Y2LaCu in P4mm was studied in PBEsol, where its formation energy equals -0.04 eV per atom.